Simulation summary

Task: estimate the PET-OMAD-S (machine-learned potential) result for SrZnCdGeSi [C2].
Answer: unit cell volume (10 atoms) 208.4 Å³

Q: What does PBEsol give for Lu2Sc4Zn5Si [C2/m]?
A: The unit cell volume is 443.3 Å³ and the number of atoms in the cell is 24.

Q: What does PET-OMAD-S (machine-learned potential) give for Lu4PtAuAg2 [R-3m]?
A: The unit cell volume (hexagonal axes) is 501.0 Å³ and the number of formula units Z is 3.

Q: What does r²SCAN give for Ti5Ru [P4/mmm]?
A: The unit cell volume (6 atoms) is 98.15 Å³ and the volume per atom is 16.36 Å³.

Q: What does SCAN give for cubic antiperovskite Sr3SiO [Pm-3m]?
A: The unit cell volume (Z = 1) is 127.4 Å³.

Task: estimate the PBEsol result for LuSc3N2O3 [Cm].
Answer: unit cell volume 227.1 Å³ and number of atoms in the cell 18

Q: What does r²SCAN give for HfZrTa2Si2 [Cm]?
A: The unit cell volume is 207.9 Å³ and the number of atoms in the cell is 12.

Q: What does PBE give for LuCo6Ge6 [P6/mmm]?
A: The unit cell volume (Z = 1) is 174.6 Å³ and the volume per atom is 13.43 Å³.

Task: estimate the r²SCAN result for HfRu5Cu2 [Pma2].
Answer: unit cell volume 224.6 Å³ and number of formula units Z 2

Task: estimate the PET-OMat-S (machine-learned potential) result for PrCoCuB2 [F222].
Answer: unit cell volume 265.1 Å³ and number of formula units Z 4

Q: What does r²SCAN give for KAuTe [F-43m]?
A: The unit cell volume is 354.6 Å³ and the number of formula units Z is 4.

Q: What does WC give for Y4SnBiS2 [P2/m]?
A: The unit cell volume is 199.6 Å³, the number of atoms in the cell is 8 and the volume per atom is 24.95 Å³.

Task: estimate the r²SCAN result for BaNiO3 [P6_3mc] (remark: doubtful).
Answer: unit cell volume (10 atoms) 132.2 Å³

Task: estimate the SevenNet-l3i5 (machine-learned potential) result for rock-salt NaF [Fm-3m].
Answer: unit cell volume 103.7 Å³, number of atoms in the cell 8 and volume per atom 12.96 Å³

Task: estimate the PBE result for KMo2F7 [P2/m].
Answer: unit cell volume (Z = 1) 192.0 Å³

Q: What does PBEsol give for K2HSI [P2_1/m]?
A: The unit cell volume is 304.7 Å³ and the number of atoms in the cell is 10.